Simulation summary

Formula & Space group & Theory & E_f [eV per atom] \\
\hline
monoclinic K5TlF6 (potassium thallium fluoride) & C2/m & r²SCAN & -2.75 \\
cubic CuZn3Te4 (copper zinc telluride) & P-43m & r²SCAN & -0.41 \\